DFT results

Within DFT (r2SCAN), NaAgAs2O6 (C2/c) is found to have an electric field gradient Vzz at Na of 0.78 ×10²¹ V/m², a (Vxx − Vyy)/Vzz at the Na site of 0.89, an absolute value of the nuclear quadrupole coupling constant of sodium of 1.96 MHz, a highest zero-field quadrupole resonance frequency of the Na nuclei of 1.10 MHz, an electric field gradient Vzz at Ag of -9.82 ×10²¹ V/m² and a (Vxx − Vyy)/Vzz at the Ag site of 0.20.
Within DFT (r2SCAN), Ag3AsS4 (I-42m) is found to have an electric field gradient Vzz at As of 0.186 ×10²¹ V/m², a (Vxx − Vyy)/Vzz at the As site of 0.00, an absolute value of the nuclear quadrupole coupling constant of arsenic of 1.40 MHz, a highest zero-field quadrupole resonance frequency of the As nuclei of 0.699 MHz, an electric field gradient Vzz at S of 20.2 ×10²¹ V/m² and a (Vxx − Vyy)/Vzz at the S site of 0.03.
ScCoSi2 (Cmcm) was studied in DFT (r2SCAN), where its electric field gradient Vzz at Sc equals -2.42 ×10²¹ V/m², its (Vxx − Vyy)/Vzz at the Sc site equals 0.61, its absolute value of the nuclear quadrupole coupling constant of scandium equals 12.9 MHz, its highest zero-field quadrupole resonance frequency of the Sc nuclei equals 2.66 MHz, its electric field gradient Vzz at Co equals 4.50 ×10²¹ V/m² and its (Vxx − Vyy)/Vzz at the Co site equals 0.80.
Within DFT (r2SCAN), Na3Cd3RuO8 (R-3m, No. 166) is found to have an electric field gradient Vzz at Ru of 6.73 ×10²¹ V/m², a (Vxx − Vyy)/Vzz at the Ru site of 0.00, an absolute value of the nuclear quadrupole coupling constant of ruthenium of 74.9 MHz and a highest zero-field quadrupole resonance frequency of the Ru nuclei of 22.5 MHz.
RbLiBiF6 (P-31c, No. 163) was studied in DFT (r2SCAN), where its electric field gradient Vzz at Rb equals -3.34 ×10²¹ V/m², its (Vxx − Vyy)/Vzz at the Rb site equals 0.00, its absolute value of the nuclear quadrupole coupling constant of rubidium equals 10.8 MHz, its highest zero-field quadrupole resonance frequency of the Rb nuclei equals 5.39 MHz, its electric field gradient Vzz at Li equals -0.044 ×10²¹ V/m² and its (Vxx − Vyy)/Vzz at the Li site equals 0.00.
Within DFT (r2SCAN), CaNi5P3 (Cmcm, No. 63) is found to have an electric field gradient Vzz at Ca of 0.21 ×10²¹ V/m², a (Vxx − Vyy)/Vzz at the Ca site of 0.16, an absolute value of the nuclear quadrupole coupling constant of calcium of 0.204 MHz and a highest zero-field quadrupole resonance frequency of the Ca nuclei of 0.044 MHz.
Ti5Sn3B (P63/mcm, No. 193) was studied in DFT (r2SCAN), where its electric field gradient Vzz at Sn equals -15.4 ×10²¹ V/m², its (Vxx − Vyy)/Vzz at the Sn site equals 0.60, its electric field gradient Vzz at B equals 0.48 ×10²¹ V/m², its (Vxx − Vyy)/Vzz at the B site equals 0.00, its absolute value of the nuclear quadrupole coupling constant of boron equals 0.474 MHz and its highest zero-field quadrupole resonance frequency of the B nuclei equals 0.237 MHz.
barium hexafluoropalladate(IV) (R-3, No. 148) was studied in DFT (r2SCAN), where its electric field gradient Vzz at Ba equals 6.14 ×10²¹ V/m², its (Vxx − Vyy)/Vzz at the Ba site equals 0.00, its absolute value of the nuclear quadrupole coupling constant of barium equals 35.0 MHz, its highest zero-field quadrupole resonance frequency of the Ba nuclei equals 17.5 MHz, its electric field gradient Vzz at F equals 21.0 ×10²¹ V/m² and its (Vxx − Vyy)/Vzz at the F site equals 0.10.
tripotassium hexafluorogallate (P21/c, No. 14) was studied in DFT (r2SCAN), where its electric field gradient Vzz at Ga equals 0.44 ×10²¹ V/m², its (Vxx − Vyy)/Vzz at the Ga site equals 0.48, its absolute value of the nuclear quadrupole coupling constant of gallium equals 1.81 MHz and its highest zero-field quadrupole resonance frequency of the Ga nuclei equals 0.941 MHz.
YbCdP2O7 (P-1, No. 2) was studied in DFT (r2SCAN), where its electric field gradient Vzz at Cd equals -4.69 ×10²¹ V/m² and its (Vxx − Vyy)/Vzz at the Cd site equals 0.85.
Within r²SCAN+U, Zr3TiF15 (C2/c, No. 15) is found to have an electric field gradient Vzz at Ti of 9.50 ×10²¹ V/m², a (Vxx − Vyy)/Vzz at the Ti site of 0.22, an absolute value of the nuclear quadrupole coupling constant of titanium of 56.7 MHz and a highest zero-field quadrupole resonance frequency of the Ti nuclei of 12.1 MHz.
CaCr(PO4)2 (P-3, No. 147) was studied in r²SCAN+U, where its electric field gradient Vzz at Ca equals 0.62 ×10²¹ V/m², its (Vxx − Vyy)/Vzz at the Ca site equals 0.00, its absolute value of the nuclear quadrupole coupling constant of calcium equals 0.609 MHz, its highest zero-field quadrupole resonance frequency of the Ca nuclei equals 0.131 MHz, its electric field gradient Vzz at Cr equals 7.91 ×10²¹ V/m² and its (Vxx − Vyy)/Vzz at the Cr site equals 0.00.
Within DFT (r2SCAN), Ba5Ga2Sb (I4/mcm) is found to have an electric field gradient Vzz at Ga of -3.41 ×10²¹ V/m², a (Vxx − Vyy)/Vzz at the Ga site of 0.81, an absolute value of the nuclear quadrupole coupling constant of gallium of 14.1 MHz, a highest zero-field quadrupole resonance frequency of the Ga nuclei of 7.79 MHz, an electric field gradient Vzz at Sb of 5.60 ×10²¹ V/m² and a (Vxx − Vyy)/Vzz at the Sb site of 0.00.
Within DFT (r2SCAN), Cu5Au2Ga (I4/mmm, No. 139) is found to have an electric field gradient Vzz at Ga of 2.21 ×10²¹ V/m², a (Vxx − Vyy)/Vzz at the Ga site of 0.00, an absolute value of the nuclear quadrupole coupling constant of gallium of 9.14 MHz and a highest zero-field quadrupole resonance frequency of the Ga nuclei of 4.57 MHz.
CaAu5Zn2 (Immm, No. 71) was studied in DFT (r2SCAN), where its electric field gradient Vzz at Ca equals -1.66 ×10²¹ V/m², its (Vxx − Vyy)/Vzz at the Ca site equals 0.94, its absolute value of the nuclear quadrupole coupling constant of calcium equals 1.64 MHz, its highest zero-field quadrupole resonance frequency of the Ca nuclei equals 0.318 MHz, its electric field gradient Vzz at Zn equals 5.55 ×10²¹ V/m² and its (Vxx − Vyy)/Vzz at the Zn site equals 0.28.
Within DFT (r2SCAN), AgZnF6 (P-31c, No. 163) is found to have an electric field gradient Vzz at F of 25.7 ×10²¹ V/m² and a (Vxx − Vyy)/Vzz at the F site of 0.17.
Nb5CrRu10B4 (P4/m, No. 83) was studied in DFT (r2SCAN), where its electric field gradient Vzz at Cr equals 0.72 ×10²¹ V/m², its (Vxx − Vyy)/Vzz at the Cr site equals 0.00, its absolute value of the nuclear quadrupole coupling constant of chromium equals 2.61 MHz, its highest zero-field quadrupole resonance frequency of the Cr nuclei equals 1.31 MHz, its electric field gradient Vzz at B equals 0.12 ×10²¹ V/m² and its (Vxx − Vyy)/Vzz at the B site equals 0.93.
TiPt4Zn2Ga (P4/mmm) was studied in DFT (r2SCAN), where its electric field gradient Vzz at Ti equals 0.05 ×10²¹ V/m², its (Vxx − Vyy)/Vzz at the Ti site equals 0.00, its absolute value of the nuclear quadrupole coupling constant of titanium equals 0.327 MHz, its highest zero-field quadrupole resonance frequency of the Ti nuclei equals 0.070 MHz, its electric field gradient Vzz at Ga equals 1.60 ×10²¹ V/m² and its (Vxx − Vyy)/Vzz at the Ga site equals 0.00.
Y3IrAgAuIn3 (P-6, No. 174) was studied in DFT (r2SCAN), where its electric field gradient Vzz at Y equals 5.40 ×10²¹ V/m², its (Vxx − Vyy)/Vzz at the Y site equals 0.27, its electric field gradient Vzz at Ag equals 5.53 ×10²¹ V/m², its (Vxx − Vyy)/Vzz at the Ag site equals 0.00, its electric field gradient Vzz at In equals -9.89 ×10²¹ V/m² and its (Vxx − Vyy)/Vzz at the In site equals 0.33.
Within r²SCAN+rVV10, CaInBi (Pnma, No. 62) is found to have an electric field gradient Vzz at Ca of 0.73 ×10²¹ V/m², a (Vxx − Vyy)/Vzz at the Ca site of 0.83, an absolute value of the nuclear quadrupole coupling constant of calcium of 0.722 MHz, a highest zero-field quadrupole resonance frequency of the Ca nuclei of 0.143 MHz, an electric field gradient Vzz at In of 10.9 ×10²¹ V/m² and a (Vxx − Vyy)/Vzz at the In site of 0.59.
CuNiCoS4 (Imma, No. 74) was studied in DFT (r2SCAN), where its electric field gradient Vzz at Cu equals -0.18 ×10²¹ V/m², its (Vxx − Vyy)/Vzz at the Cu site equals 0.90, its absolute value of the nuclear quadrupole coupling constant of copper equals 0.938 MHz, its highest zero-field quadrupole resonance frequency of the Cu nuclei equals 0.528 MHz, its electric field gradient Vzz at Ni equals -2.47 ×10²¹ V/m² and its (Vxx − Vyy)/Vzz at the Ni site equals 0.03.
YTa2Fe9 (R-3m, No. 166) was studied in DFT (r2SCAN), where its electric field gradient Vzz at Y equals 3.99 ×10²¹ V/m², its (Vxx − Vyy)/Vzz at the Y site equals 0.00, its electric field gradient Vzz at Ta equals 4.58 ×10²¹ V/m², its (Vxx − Vyy)/Vzz at the Ta site equals 0.00, its absolute value of the nuclear quadrupole coupling constant of tantalum equals 351 MHz and its highest zero-field quadrupole resonance frequency of the Ta nuclei equals 75.2 MHz.
Within DFT (r2SCAN), Ca2Ir2Zn3 (C2/m, No. 12) is found to have an electric field gradient Vzz at Ca of -3.99 ×10²¹ V/m², a (Vxx − Vyy)/Vzz at the Ca site of 0.60, an absolute value of the nuclear quadrupole coupling constant of calcium of 3.94 MHz and a highest zero-field quadrupole resonance frequency of the Ca nuclei of 0.811 MHz.
K2AgTaSe4 (Fddd) was studied in r²SCAN+rVV10, where its electric field gradient Vzz at K equals 0.67 ×10²¹ V/m², its (Vxx − Vyy)/Vzz at the K site equals 0.38, its absolute value of the nuclear quadrupole coupling constant of potassium equals 0.982 MHz, its highest zero-field quadrupole resonance frequency of the K nuclei equals 0.502 MHz, its electric field gradient Vzz at Ag equals -4.65 ×10²¹ V/m² and its (Vxx − Vyy)/Vzz at the Ag site equals 0.21.